DFT results

Calculations on V3Mo2Rh (space group P4/mmm) with DFT-r2SCAN yield an absorption of a small sphere in water (400 to 700 nm) of 10 μm²/μm³ and an absorption of a small sphere in water (700 to 1350 nm) of 2.5 μm²/μm³.
Calculations on Sc4Pd15Bi (space group P4/mmm) with DFT-r2SCAN yield an absorption of a small sphere in water (400 to 700 nm) of 9.6 μm²/μm³ and an absorption of a small sphere in water (700 to 1350 nm) of 4.9 μm²/μm³.
Calculations on Ir2MoGa (space group P4/mmm) with DFT-r2SCAN yield an absorption of a small sphere in water (400 to 700 nm) of 10 μm²/μm³ and an absorption of a small sphere in water (700 to 1350 nm) of 4.1 μm²/μm³.
Calculations on Sr2InSn5 (space group Immm) with DFT-r2SCAN yield an absorption of a small sphere in water (400 to 700 nm) of 15 μm²/μm³ and an absorption of a small sphere in water (700 to 1350 nm) of 2.3 μm²/μm³.
Calculations on ZrIn2 (space group I41/amd) with DFT-r2SCAN yield an absorption of a small sphere in water (400 to 700 nm) of 12 μm²/μm³ and an absorption of a small sphere in water (700 to 1350 nm) of 4.8 μm²/μm³.
Calculations on Ba3Zn11 (space group Immm) with DFT-r2SCAN yield an absorption of a small sphere in water (400 to 700 nm) of 17 μm²/μm³ and an absorption of a small sphere in water (700 to 1350 nm) of 4.7 μm²/μm³.
Calculations on Ti8ON3 (space group C2/m) with DFT-r2SCAN yield an absorption of a small sphere in water (400 to 700 nm) of 15 μm²/μm³ and an absorption of a small sphere in water (700 to 1350 nm) of 5.3 μm²/μm³.
Calculations on HfNiPtGa (space group F-43m) with DFT-r2SCAN yield an absorption of a small sphere in water (400 to 700 nm) of 15 μm²/μm³ and an absorption of a small sphere in water (700 to 1350 nm) of 8.6 μm²/μm³.
With DFT-r2SCAN, we obtain for Mg2Ag5In5 (space group Pmmm) an absorption of a small sphere in water (400 to 700 nm) of 10 μm²/μm³ and an absorption of a small sphere in water (700 to 1350 nm) of 2.8 μm²/μm³.
Calculations on C16H8Br4I3S12 (space group P-1) with r2SCAN+rVV10 yield an absorption of a small sphere in water (400 to 700 nm) of 5.3 μm²/μm³ and an absorption of a small sphere in water (700 to 1350 nm) of 2.0 μm²/μm³.
With DFT-r2SCAN, we obtain for Mg5ZnIn2 (space group I4/mmm) an absorption of a small sphere in water (400 to 700 nm) of 5.4 μm²/μm³ and an absorption of a small sphere in water (700 to 1350 nm) of 1.6 μm²/μm³.
With DFT-r2SCAN, we obtain for Zr5Pt (space group Cm) an absorption of a small sphere in water (400 to 700 nm) of 13 μm²/μm³ and an absorption of a small sphere in water (700 to 1350 nm) of 4.2 μm²/μm³.